First-principles data

[DFT-r2SCAN] Sr2CaBiO6 (space group R-3): Bader partial charge averaged over Sr sites = 1.64 e, Bader partial charge averaged over Ca sites = 1.57 e, Bader partial charge averaged over Bi sites = 2.61 e, Bader partial charge averaged over O sites = -1.24 e
[r²SCAN+rVV10] AgNb2Te4 (space group Pm): unscreened free-electron (Drude) plasma energy = 1.91 eV, minimum Drude plasma frequency over polarization directions = 1.21 eV, lowest plasmon energy = 17.56 eV, solar absorptance of an opaque sample = 60 %, luminous transmittance of a 10 nm thick film = 40 %, width of the hyperbolic frequency range = 0.00 eV
[r²SCAN+rVV10] C30H20Co2N6O8 (space group P-1, triclinic): B/G ratio = 2.07, longitudinal wave speed cL = 3.98 km s⁻¹, vt = 2.16 km s⁻¹, average speed of sound = 2.41 km s⁻¹, θ_Debye = 337 K, κph,min = 1.0 W m⁻¹ K⁻¹
[DFT-r2SCAN] CrPd2Pt (space group P4/mmm, tetragonal): Bader partial charge averaged over Cr sites = 1.09 e, Bader partial charge averaged over Pd sites = -0.23 e, Bader partial charge averaged over Pt sites = -0.63 e
[HSE06+SOC] tritin tetroxide (Sn3O4) (space group P21/c, monoclinic), electron carriers: S at carrier concentration 1e+18 cm⁻³ and T = 900 K = -626 μV K⁻¹, S at carrier concentration 1e+19 cm⁻³ and T = 900 K = -428 μV K⁻¹, S at carrier concentration 1e+20 cm⁻³ and T = 900 K = -235 μV K⁻¹, S at carrier concentration 1e+21 cm⁻³ and T = 900 K = -76 μV K⁻¹
[DFT-r2SCAN] Y6PS5 (space group C2/m, monoclinic): spectral reflectance R(λ) at 450 nm = 6 %, spectral reflectance R(λ) at 550 nm = 65 %, spectral reflectance R(λ) at 633 nm = 82 %, spectral reflectance R(λ) at 650 nm = 84 %
[r²SCAN+rVV10] CsVW2S6 (space group P-62m), temperature: 300: κph ∥ c (300 K, BTE, r2SCAN) = 0.91 W m⁻¹ K⁻¹
[DD-RSH-CAM] Y3TaO7 (space group C2221, orthorhombic), O-site vacancy, direct coordinates 0.18 0.37 0.54, Wyckoff symbol 8c: transition level ε(+2/0) measured from the VBM = 4.78 eV, transition level ε(+2/0) measured down from the CBM = 1.73 eV, transition level ε(0/-1) measured from the VBM = 4.80 eV, transition level ε(0/-1) measured down from the CBM = 1.70 eV, transition level ε(-1/-2) measured from the VBM = 5.44 eV, transition level ε(-1/-2) measured down from the CBM = 1.06 eV
[DFT-r2SCAN] tau4-FeAl3Si2 (space group Pbcn, orthorhombic): root-mean-square displacement of silicon atoms along a at 298 K = 0.076 angstrom, rms vibrational amplitude of Si in the b direction at 298 K = 0.074 angstrom, Si c-axis RMS displacement at 298 K = 0.081 angstrom
[r²SCAN+U] FeTi4(PO4)6 (space group C2, monoclinic): Bader partial charge averaged over Fe sites = 1.58 e, Bader partial charge averaged over Ti sites = 2.51 e, Bader partial charge averaged over P sites = 3.91 e, Bader partial charge averaged over O sites = -1.46 e
[r²SCAN+rVV10] Sn2(SO4)F2·H2O (space group P21/c, monoclinic): Vzz at the S nucleus = 1.60 ×10²¹ V/m², sulfur electric field gradient (EFG) asymmetry parameter = 0.92, magnitude of e²qQ/h at the S site = 2.68 MHz, highest ν_NQR(S) = 1.52 MHz
[WC] TiNbRu3Ag (space group Amm2, orthorhombic): D(E) averaged from about 0.2 eV below to about 0.2 eV above EF = 0.622 states/eV per atom
[DFT-r2SCAN] TiTaCr4 (space group F-43m, cubic), biaxial ε∥ = +2%, (110) plane: minimum optical phonon frequency ω_min at the Γ point (imaginary modes negative) = 168.9 cm⁻¹
[DFT-r2SCAN] Li2CuW2O8 (space group P-1, triclinic): electron effective mass me* at 6° to [10−1] = 3.0 m_0, me* at 12° from b = 18 m_0
[r²SCAN+U] ZnMn4O8 (space group R-3m, rhombohedral): mean phonon frequency ⟨ω⟩ for Zn atoms = 158 cm⁻¹, mean phonon frequency ⟨ω⟩ for Mn atoms = 294 cm⁻¹, mean phonon frequency ⟨ω⟩ for O atoms = 458 cm⁻¹
[HSEsol] ζ-Fe2N-type CV2 (110) surface, slab thickness = 10.6 Å: E_vac − EF = 2.98 eV
[DFT-r2SCAN] IrAl2 (210) surface (space group Pnma, orthorhombic): specific surface energy = 1.83 J/m²
[DFT-r2SCAN] FePt4 (space group I4/m, tetragonal): shear elastic modulus = 76 GPa, Young modulus = 208 GPa
[DFT-r2SCAN] La5Pd5Cu2 (space group C2/m): lanthanum 5d density of states at the Fermi energy per eV per lanthanum atom = 0.87, lanthanum 4f density of states at the Fermi energy per eV per lanthanum atom = 0.085, palladium 4d density of states at the Fermi energy per eV per palladium atom = 0.12, copper 3d density of states at the Fermi energy per eV per copper atom = 0.069
[DFT-r2SCAN] Ba3CaIr2O9 (01-12) surface (space group P-3m1, trigonal), terminated by half a layer of O over BaIr: specific surface energy = 0.98 J/m²
[r²SCAN+rVV10] La3BiTe6 (space group Cmc21, orthorhombic): splitting of the top two valence bands = 0.20 eV
[DFT-r2SCAN] Ba4AgBi (space group C2/c): barium 5d density of states at the Fermi energy per eV per barium atom = 0.77, silver 4d density of states at the Fermi energy per eV per silver atom = 0.020, bismuth 6s density of states at the Fermi energy per eV per bismuth atom = 0.025, bismuth 6p density of states at the Fermi energy per eV per bismuth atom = 0.17
[DFT-r2SCAN] Ca5La (0001) surface (space group P-6m2, hexagonal): specific surface energy = 0.48 J/m²
[DFT-r2SCAN] K5Eu2Si4O13F (space group P21/m): Vzz at the F nucleus = 2.65 ×10²¹ V/m², fluorine electric field gradient (EFG) asymmetry parameter = 0.14